First-principles data

crystal	space group	method	C11 [GPa]	C12 [GPa]	C13 [GPa]	C22 [GPa]	C23 [GPa]	C33 [GPa]
Co2 Cr1 S4	Imma	r2SCAN meta-GGA	169	52.5	68.6	185	67.2	158